Calculated properties

According to DFT-r2SCAN, Y$_{2}$PtSi$_{3}$ [Imm2, no. 44] has an imaginary part of the interband dielectric function at 3 eV of 13 and an imaginary part of the interband dielectric function at 5 eV of 9.5.

At the DFT-r2SCAN level, LaNi$_{6}$Ga$_{4}$ [P-6m2, no. 187] shows an imaginary part of the interband dielectric function at 3 eV of 11 and an imaginary part of the interband dielectric function at 5 eV of 8.3.

At the DFT-r2SCAN level, LaCu$_{2}$Ag [Cmcm, no. 63] shows an imaginary part of the interband dielectric function at 3 eV of 9.1 and an imaginary part of the interband dielectric function at 5 eV of 5.4.

According to DFT-r2SCAN, Fe$_{4}$ZnGaC$_{2}$ [P-6m2, no. 187] has an imaginary part of the interband dielectric function at 3 eV of 13 and an imaginary part of the interband dielectric function at 5 eV of 16.

At the DFT-r2SCAN level, Au7Ga [Fm-3m] shows an imaginary part of the interband dielectric function at 3 eV of 8.5 and an imaginary part of the interband dielectric function at 5 eV of 5.2.

According to DFT-r2SCAN, TiRh$_{6}$Al$_{5}$ [Cmmm, no. 65] has an imaginary part of the interband dielectric function at 3 eV of 17 and an imaginary part of the interband dielectric function at 5 eV of 8.0.

At the DFT-r2SCAN level, Ca$_{2}$TiIr$_{4}$Si$_{3}$ [P-4m2, no. 115] shows an imaginary part of the interband dielectric function at 3 eV of 17 and an imaginary part of the interband dielectric function at 5 eV of 8.8.

According to DFT-r2SCAN, potassium-intercalated graphite (KC$_{8}$) has an imaginary part of the interband dielectric function at 3 eV of 0.21 and an imaginary part of the interband dielectric function at 5 eV of 2.2.

According to DFT-r2SCAN, Zr$_{6}$Ga$_{3}$C$_{2}$N [C2/m, no. 12] has an imaginary part of the interband dielectric function at 0.5 eV of 41, an imaginary part of the interband dielectric function at 0.75 eV of 33, an imaginary part of the interband dielectric function at 1 eV of 28, an imaginary part of the interband dielectric function at 1.25 eV of 28, an imaginary part of the interband dielectric function at 1.5 eV of 25 and an imaginary part of the interband dielectric function at 2 eV of 20.

According to DFT-r2SCAN, SrCa$_{4}$La [P4/mmm, no. 123] has an imaginary part of the interband dielectric function at 0.5 eV of 82, an imaginary part of the interband dielectric function at 0.75 eV of 46, an imaginary part of the interband dielectric function at 1 eV of 26, an imaginary part of the interband dielectric function at 1.25 eV of 19, an imaginary part of the interband dielectric function at 1.5 eV of 13 and an imaginary part of the interband dielectric function at 2 eV of 6.9.

At the DFT-r2SCAN level, gadolinium tetraboride (GdB$_{4}$) [P4/mbm, no. 127] shows an imaginary part of the interband dielectric function at 0.5 eV of 58, an imaginary part of the interband dielectric function at 0.75 eV of 38, an imaginary part of the interband dielectric function at 1 eV of 29, an imaginary part of the interband dielectric function at 1.25 eV of 15, an imaginary part of the interband dielectric function at 1.5 eV of 11 and an imaginary part of the interband dielectric function at 2 eV of 9.0.

According to DFT-r2SCAN, LaRhCuGa$_{2}$ [P4/nmm, no. 129] has an imaginary part of the interband dielectric function at 3 eV of 9.0 and an imaginary part of the interband dielectric function at 5 eV of 7.0.

At the DFT-r2SCAN level, Sc$_{5}$PtCu$_{4}$ [P4/mmm, no. 123] shows an imaginary part of the interband dielectric function at 3 eV of 6.8 and an imaginary part of the interband dielectric function at 5 eV of 11.

At the DFT-r2SCAN level, Nb$_{4}$GaC$_{2}$Sb [P-6m2, no. 187] shows an imaginary part of the interband dielectric function at 3 eV of 16 and an imaginary part of the interband dielectric function at 5 eV of 11.

According to DFT-r2SCAN, ordered Ba$_{0.5}$Sr$_{0.5}$Hg$_{2}$ [P6/mmm, no. 191] has an imaginary part of the interband dielectric function at 3 eV of 8.4 and an imaginary part of the interband dielectric function at 5 eV of 3.6.

At the DFT-r2SCAN level, Y$_{2}$Pd$_{2}$Ag$_{3}$ [C2/m, no. 12] shows an imaginary part of the interband dielectric function at 0.5 eV of 50, an imaginary part of the interband dielectric function at 0.75 eV of 38, an imaginary part of the interband dielectric function at 1 eV of 30, an imaginary part of the interband dielectric function at 1.25 eV of 23, an imaginary part of the interband dielectric function at 1.5 eV of 18 and an imaginary part of the interband dielectric function at 2 eV of 12.

According to DFT-r2SCAN, MgPt$_{2}$Au [I4/mmm, no. 139] has an imaginary part of the interband dielectric function at 3 eV of 12 and an imaginary part of the interband dielectric function at 5 eV of 6.5.

According to DFT-r2SCAN, Sr$_{3}$NiGa$_{10}$ [Pmmm, no. 47] has an imaginary part of the interband dielectric function at 3 eV of 16 and an imaginary part of the interband dielectric function at 5 eV of 6.2.

At the DFT-r2SCAN level, PdInGa$_{5}$ [P4/mmm, no. 123] shows an imaginary part of the interband dielectric function at 3 eV of 7.0 and an imaginary part of the interband dielectric function at 5 eV of 3.2.

At the DFT-r2SCAN level, ordered Hf$_{0.5}$Zr$_{0.5}$Pt [Amm2, no. 38] shows an imaginary part of the interband dielectric function at 3 eV of 13 and an imaginary part of the interband dielectric function at 5 eV of 13.

According to DFT-r2SCAN, La2RuCuZn [P21/m] has an imaginary part of the interband dielectric function at 0.5 eV of 66, an imaginary part of the interband dielectric function at 0.75 eV of 56, an imaginary part of the interband dielectric function at 1 eV of 44, an imaginary part of the interband dielectric function at 1.25 eV of 34, an imaginary part of the interband dielectric function at 1.5 eV of 28 and an imaginary part of the interband dielectric function at 2 eV of 25.

At the DFT-r2SCAN level, Mg$_{4}$Pd$_{2}$In$_{5}$ [P2/m, no. 10] shows an imaginary part of the interband dielectric function at 0.5 eV of 138, an imaginary part of the interband dielectric function at 0.75 eV of 91, an imaginary part of the interband dielectric function at 1 eV of 67, an imaginary part of the interband dielectric function at 1.25 eV of 41, an imaginary part of the interband dielectric function at 1.5 eV of 32 and an imaginary part of the interband dielectric function at 2 eV of 18.

At the DFT-r2SCAN level, ZrMnSi2 [Immm] shows an imaginary part of the interband dielectric function at 3 eV of 16 and an imaginary part of the interband dielectric function at 5 eV of 13.

At the DFT-r2SCAN level, SrLaPdAg [Amm2, no. 38] shows an imaginary part of the interband dielectric function at 0.5 eV of 52, an imaginary part of the interband dielectric function at 0.75 eV of 34, an imaginary part of the interband dielectric function at 1 eV of 24, an imaginary part of the interband dielectric function at 1.25 eV of 17, an imaginary part of the interband dielectric function at 1.5 eV of 14 and an imaginary part of the interband dielectric function at 2 eV of 12.

According to DFT-r2SCAN, Sc$_{3}$MgO [Pmmm, no. 47] has an imaginary part of the interband dielectric function at 3 eV of 7.1 and an imaginary part of the interband dielectric function at 5 eV of 5.5.

According to r2SCAN+U, cobalt chromate (CoCrO$_{4}$) [I4$_{1}$md, no. 109] has an imaginary part of the interband dielectric function at 0.5 eV of 23, an imaginary part of the interband dielectric function at 0.75 eV of 21, an imaginary part of the interband dielectric function at 1 eV of 18, an imaginary part of the interband dielectric function at 1.25 eV of 9.9, an imaginary part of the interband dielectric function at 1.5 eV of 6.8 and an imaginary part of the interband dielectric function at 2 eV of 3.1.

At the DFT-r2SCAN level, Ti6GaSb2 [P-62m] shows an imaginary part of the interband dielectric function at 0.5 eV of 53, an imaginary part of the interband dielectric function at 0.75 eV of 52, an imaginary part of the interband dielectric function at 1 eV of 38, an imaginary part of the interband dielectric function at 1.25 eV of 33, an imaginary part of the interband dielectric function at 1.5 eV of 28 and an imaginary part of the interband dielectric function at 2 eV of 16.

At the DFT-r2SCAN level, CaPdZn$_{2}$Ge [Imm2, no. 44] shows an imaginary part of the interband dielectric function at 0.5 eV of 55, an imaginary part of the interband dielectric function at 0.75 eV of 26, an imaginary part of the interband dielectric function at 1 eV of 24, an imaginary part of the interband dielectric function at 1.25 eV of 19, an imaginary part of the interband dielectric function at 1.5 eV of 16 and an imaginary part of the interband dielectric function at 2 eV of 12.

According to DFT-r2SCAN, Mg$_{7}$Rh$_{2}$Sn$_{2}$ [Immm, no. 71] has an imaginary part of the interband dielectric function at 3 eV of 13 and an imaginary part of the interband dielectric function at 5 eV of 5.3.

According to DFT-r2SCAN, NdPd2Ge2 [I4/mmm] has an imaginary part of the interband dielectric function at 3 eV of 8.7 and an imaginary part of the interband dielectric function at 5 eV of 8.3.

At the DFT-r2SCAN level, YPtAl11 [C2/m] shows an imaginary part of the interband dielectric function at 3 eV of 15 and an imaginary part of the interband dielectric function at 5 eV of 4.6.

At the r2SCAN+rVV10 level, Nb$_{2}$NiSe$_{5}$ [Cmcm, no. 63] shows an imaginary part of the interband dielectric function at 0.5 eV of 16, an imaginary part of the interband dielectric function at 0.75 eV of 13, an imaginary part of the interband dielectric function at 1 eV of 8.9, an imaginary part of the interband dielectric function at 1.25 eV of 10, an imaginary part of the interband dielectric function at 1.5 eV of 12 and an imaginary part of the interband dielectric function at 2 eV of 11.